Calculated properties

Task: estimate the r2SCAN+rVV10, harmonic result for SiTeZr in P4/nmm.
Answer: vibrational entropy at 298 K by r2SCAN 91.2 J/(mol K), lowest phonon among the waves that double the cell (negative if imaginary) by r2SCAN 29 cm⁻¹, highest phonon at Γ without the LO shift by r2SCAN 336 cm⁻¹, mean phonon frequency by r2SCAN 192 cm⁻¹, zero-point energy by r2SCAN 35.7 meV per atom and ratio of the lowest phonon gap's upper edge to its lower (1 if there is no gap) by r2SCAN 1.09

Q: What does PBEsol, harmonic give for Al$_3$Ga$_2$IrTh$_3$ in P$\bar{6}$2m?
A: The ratio of the lowest phonon gap's upper edge to its lower (1 if there is no gap) by PBEsol is 1.15, the zero-point energy by PBEsol is 29.5 meV per atom and the vibrational entropy at 298 K by PBEsol is 317.7 J/(mol K).

Q: What does r2SCAN+rVV10, harmonic give for chalcopyrite GeP$_2$Zn (element: Ge)?
A: The ratio of the lowest phonon gap's upper edge to its lower (1 if there is no gap) by r2SCAN is 1.26, the zero-point energy by r2SCAN is 46.1 meV per atom, the vibrational entropy at 298 K by r2SCAN is 104.0 J/(mol K), the mean frequency of Ge's vibrations by r2SCAN is 200 cm⁻¹, the mean force constant of Ge by r2SCAN is 221 N/m and the root-mean-square displacement of Ge along one axis at 0 K by r2SCAN is 0.0395 Å.
When GeP2Zn (I-42d) is measured, the standard entropy is 121.4 J/(mol K).

Q: What does PET-MAD, harmonic, on a structure that the potential relaxed and DFT didn't give for CuRaScSe$_3$ in Cmcm?
A: The ratio of the lowest phonon gap's upper edge to its lower (1 if there is no gap) by a learned potential is 1, the zero-point energy by a learned potential is 22.3 meV per atom and the vibrational entropy at 298 K by a learned potential is 252.6 J/(mol K).